{"compound": "monoclinic SnSe5", "space_group": "C2/m, monoclinic", "method": "DD-RSH-CAM with spin-orbit coupling", "computed DD-RSH-CAM minimum direct gap minus fundamental gap [eV]": 0.53}